Simulation summary

crystal  symmetry  method  remark  result
Al4BaSe7  Pc  BLYP  -  unit cell volume 709.2 Å³; number of formula units Z 2
In2B3N3Se3  P2  hybrid DFT (HSE06)  -  unit cell volume 1172 Å³; number of atoms in the cell 44; volume per atom 26.63 Å³
Sn3ZrO8  P3m1  MACE-MPA-0 (machine-learned potential)  -  unit cell volume 366.7 Å³; number of atoms in the cell 12
BaGe2  P4332  DFT-PBEsol  -  unit cell volume (Z = 4) 328.1 Å³; volume per atom 27.34 Å³
SbGaS3  R3m  PET-OMAD-S+D3(BJ) (machine-learned potential)  -  unit cell volume (hexagonal axes, 15 atoms) 295.0 Å³
Sn2Rb3I5Cl2  I4/mmm  r²SCAN+rVV10  -  unit cell volume (Z = 2) 1085 Å³
Co4Lu3YC4  I-42m  MACE-MPA-0 (machine-learned potential)  -  unit cell volume (Z = 2) 346.3 Å³; volume per atom 14.43 Å³
SnSiO4  F-43m  SevenNet-0 (machine-learned potential)  -  unit cell volume 548.2 Å³; number of formula units Z 4; volume per atom 22.84 Å³
CaOs3B2  P6/mmm  DFT (r2SCAN)  -  unit cell volume 79.86 Å³; number of atoms in the cell 6; volume per atom 13.31 Å³
MnCu2SiS4  I-42m  DFT (r2SCAN)  -  unit cell volume 293.6 Å³; number of formula units Z 2; volume per atom 18.35 Å³
MgHg2Te3  Cmc21  DFT (LDA)  -  unit cell volume (24 atoms) 807.5 Å³; volume per atom 33.65 Å³
NbHf4CrN6  P-3m1  PET-OMat-S (machine-learned potential)  -  unit cell volume (12 atoms) 132.5 Å³
Sn2TiSe4Te2  C2/m  rVV10  doubtful: it relaxed to a cell whose proportions differ from the given one's by over 8%  unit cell volume (18 atoms) 517.8 Å³
Al8CdCaO14  C2  DFT (r2SCAN)  -  unit cell volume 589.7 Å³; number of atoms in the cell 48
IrThSb  F-43m  r²SCAN+rVV10  -  unit cell volume (Z = 4) 302.5 Å³
Sn2RuIrCa  I-4m2  DFT (r2SCAN)  -  unit cell volume 218.2 Å³; number of formula units Z 2
trilead tetraoxide  Pnnm  r²SCAN+rVV10  -  unit cell volume 249.3 Å³; number of formula units Z 2; volume per atom 17.81 Å³
Ag2Al  I4/mmm  r²SCAN+SOC  doubtful: it relaxed to a cell whose proportions differ from the given one's by over 8%  unit cell volume (Z = 2) 98.36 Å³
CdGa4P4Se  Cm  hybrid DFT (HSE06)  -  unit cell volume 434.6 Å³; number of formula units Z 2
ZnThSi  P-6m2  DFT-PBEsol  -  unit cell volume (3 atoms) 61.20 Å³; volume per atom 20.40 Å³
W2LaGe2C  P4/mmm  DFT-PBEsol  -  unit cell volume (6 atoms) 99.78 Å³
Cu2Cs3I5  Pnma  PBE+D3  -  unit cell volume 1667 Å³; number of formula units Z 4; volume per atom 41.68 Å³
Cu3NiSb3As5  Pm  PET-OMat-S (machine-learned potential)  -  unit cell volume 236.0 Å³; number of atoms in the cell 12; volume per atom 19.66 Å³
Y8Se  P-62m  DFT (r2SCAN)  -  unit cell volume 278.6 Å³; number of formula units Z 1; volume per atom 30.96 Å³